Computed values

Within r2SCAN with independent particles and HSE06's gap, where absorption reaches 1 per μm, YSiHBrF3 (space group Cmcm) is found to have a photon energy at which absorption reaches 1 per μm of 3.51 eV.

InO2H (space group Pmn21) (gap: HSE06, wavelength: 589, thickness: 500) was studied in r2SCAN with independent particles and HSE06's gap, where absorption reaches 1 per μm, where its photon energy at which absorption reaches 1 per μm equals 3.68 eV.